Calculated properties

Task: estimate the r2SCAN result for tetragonal InNi$_2$Zr$_2$Sb (I$\bar{4}$2d) (remark: signs depend on the cell's orientation).
Answer: piezoelectric strain coefficient (d14) 1.3 pC/N and piezoelectric strain coefficient (d36) 1.1 pC/N

Q: What does r2SCAN give for CaZnO2 (Pna21) (remark: signs depend on the cell's orientation)?
A: The piezoelectric strain coefficient (d15) is -8.0 pC/N, the piezoelectric strain coefficient (d24) is -6.6 pC/N, the piezoelectric strain coefficient (d31) is -34.8 pC/N, the piezoelectric strain coefficient (d32) is -144 pC/N and the piezoelectric strain coefficient (d33) is 248 pC/N.

Q: What does r2SCAN+U and HSE06 give for MnInGaF6 (P312) (remark: signs depend on the cell's orientation)?
A: The piezoelectric strain coefficient (d14) is 11.3 pC/N and the piezoelectric strain coefficient (d22) is -14.5 pC/N.

Task: estimate the r2SCAN+rVV10 and r2SCAN result for wurtzite ZnTe (P63mc) (remark: signs depend on the cell's orientation).
Answer: piezoelectric strain coefficient (d15) -0.4 pC/N, piezoelectric strain coefficient (d31) 0.2 pC/N and piezoelectric strain coefficient (d33) -1.1 pC/N

Q: What does r2SCAN give for Rb3Ta(O2)4 (I-42m) (remark: signs depend on the cell's orientation)?
A: The piezoelectric strain coefficient (d14) is -8.9 pC/N and the piezoelectric strain coefficient (d36) is -26.7 pC/N.

Task: estimate the r2SCAN result for monoclinic Sn$_3$GeO$_5$ (P2$_1$) (remark: signs depend on the cell's orientation).
Answer: piezoelectric strain coefficient (d34) -27.3 pC/N and piezoelectric strain coefficient (d36) 6.0 pC/N

Q: What does r2SCAN+U and HSE06 give for LaCrSbO6 (Cc) (remark: signs depend on the cell's orientation)?
A: The piezoelectric strain coefficient (d11) is -3.0 pC/N, the piezoelectric strain coefficient (d12) is 1.0 pC/N, the piezoelectric strain coefficient (d13) is -1.3 pC/N, the piezoelectric strain coefficient (d15) is -2.6 pC/N, the piezoelectric strain coefficient (d24) is 2.1 pC/N and the piezoelectric strain coefficient (d26) is -3.2 pC/N.

Task: estimate the r2SCAN result for BaGeB2Se6 (P1) (remark: signs depend on the cell's orientation).
Answer: piezoelectric strain coefficient (d11) 2.0 pC/N, piezoelectric strain coefficient (d12) -2.3 pC/N, piezoelectric strain coefficient (d13) 1.6 pC/N, piezoelectric strain coefficient (d14) -3.2 pC/N, piezoelectric strain coefficient (d15) 3.0 pC/N and piezoelectric strain coefficient (d16) 23.2 pC/N

Q: What does r2SCAN give for monoclinic Y$_3$LuO$_6$ (C2) (remark: signs depend on the cell's orientation)?
A: The piezoelectric strain coefficient (d34) is 0.5 pC/N and the piezoelectric strain coefficient (d36) is 0.0 pC/N.

Q: What does PBEsol+U give for orthorhombic V$_2$CaSrO$_6$ (Pmc2$_1$) (remark: signs depend on the cell's orientation)?
A: The piezoelectric strain coefficient (d15) is -1.0 pC/N, the piezoelectric strain coefficient (d24) is -5.0 pC/N, the piezoelectric strain coefficient (d31) is -0.6 pC/N, the piezoelectric strain coefficient (d32) is -0.7 pC/N and the piezoelectric strain coefficient (d33) is 4.7 pC/N.

Task: estimate the r2SCAN+U and HSE06 result for monoclinic CrAlGaF$_6$ (C2) (remark: signs depend on the cell's orientation).
Answer: piezoelectric strain coefficient (d14) 10.8 pC/N, piezoelectric strain coefficient (d16) 8.9 pC/N, piezoelectric strain coefficient (d21) 5.9 pC/N, piezoelectric strain coefficient (d22) 0.0 pC/N, piezoelectric strain coefficient (d23) 4.5 pC/N and piezoelectric strain coefficient (d25) 10.1 pC/N

Q: What does r2SCAN give for hexagonal BaGeSi$_3$O$_9$ (P$\bar{6}$c2) (remark: signs depend on the cell's orientation)?
A: The piezoelectric strain coefficient (d22) is 0.4 pC/N.

Q: What does r2SCAN give for monoclinic Cu$_2$SiS$_3$ (Cc) (remark: signs depend on the cell's orientation)?
A: The piezoelectric strain coefficient (d31) is -0.4 pC/N, the piezoelectric strain coefficient (d32) is -0.3 pC/N, the piezoelectric strain coefficient (d33) is -1.0 pC/N and the piezoelectric strain coefficient (d35) is -0.3 pC/N.

Q: What does r2SCAN+rVV10 and r2SCAN give for rhombohedral Ge$_4$Te$_3$Se (R3m) (remark: signs depend on the cell's orientation)?
A: The piezoelectric strain coefficient (d15) is 134 pC/N, the piezoelectric strain coefficient (d22) is 52.8 pC/N, the piezoelectric strain coefficient (d31) is -18.1 pC/N and the piezoelectric strain coefficient (d33) is 73.3 pC/N.

Q: What does r2SCAN give for monoclinic CdCu$_2$GeTe$_2$S$_2$ (C2) (remark: signs depend on the cell's orientation)?
A: The piezoelectric strain coefficient (d14) is 1.0 pC/N, the piezoelectric strain coefficient (d16) is 1.1 pC/N, the piezoelectric strain coefficient (d21) is 0.7 pC/N, the piezoelectric strain coefficient (d22) is 1.6 pC/N, the piezoelectric strain coefficient (d23) is -2.0 pC/N and the piezoelectric strain coefficient (d25) is 2.1 pC/N.

Task: estimate the r2SCAN result for MgZnSeS (P3m1) (remark: signs depend on the cell's orientation).
Answer: piezoelectric strain coefficient (d15) 7.0 pC/N, piezoelectric strain coefficient (d22) 1.9 pC/N, piezoelectric strain coefficient (d31) 2.8 pC/N and piezoelectric strain coefficient (d33) -5.6 pC/N

Q: What does r2SCAN+U and HSE06 give for tetragonal LiFeSe$_2$O$_6$ (I$\bar{4}$2d) (remark: signs depend on the cell's orientation)?
A: The piezoelectric strain coefficient (d14) is -7.1 pC/N and the piezoelectric strain coefficient (d36) is 3.9 pC/N.

Task: estimate the r2SCAN result for CsXeF7 (P213) (remark: signs depend on the cell's orientation).
Answer: piezoelectric strain coefficient (d14) -9.7 pC/N

Q: What does r2SCAN+rVV10 and r2SCAN give for monoclinic In$_2$ZnTe$_2$Se$_2$ (C2) (remark: signs depend on the cell's orientation)?
A: The piezoelectric strain coefficient (d34) is -3.5 pC/N and the piezoelectric strain coefficient (d36) is 2.9 pC/N.

Task: estimate the r2SCAN result for AgZn2BO4 (I-42m) (remark: signs depend on the cell's orientation).
Answer: piezoelectric strain coefficient (d14) -8.3 pC/N and piezoelectric strain coefficient (d36) -5.5 pC/N

Q: What does r2SCAN give for monoclinic Zn$_2$GeSiN$_4$ (P2$_1$) (remark: signs depend on the cell's orientation)?
A: The piezoelectric strain coefficient (d34) is -2.7 pC/N and the piezoelectric strain coefficient (d36) is 0.1 pC/N.

Q: What does r2SCAN give for 18H-silicon carbide (remark: signs depend on the cell's orientation)?
A: The piezoelectric strain coefficient (d15) is 0.1 pC/N, the piezoelectric strain coefficient (d22) is 0.0 pC/N, the piezoelectric strain coefficient (d31) is -0.1 pC/N and the piezoelectric strain coefficient (d33) is 0.2 pC/N.

Q: What does r2SCAN give for hexagonal lithium cadmium borate (remark: signs depend on the cell's orientation)?
A: The piezoelectric strain coefficient (d11) is 0.3 pC/N and the piezoelectric strain coefficient (d22) is -4.4 pC/N.

Q: What does r2SCAN+U and HSE06 give for orthorhombic AlNiS$_2$ (I2$_1$2$_1$2$_1$) (remark: signs depend on the cell's orientation)?
A: The piezoelectric strain coefficient (d14) is 2.6 pC/N, the piezoelectric strain coefficient (d16) is -4.2 pC/N, the piezoelectric strain coefficient (d21) is 1.1 pC/N, the piezoelectric strain coefficient (d22) is -3.3 pC/N, the piezoelectric strain coefficient (d23) is 1.1 pC/N and the piezoelectric strain coefficient (d25) is 2.6 pC/N.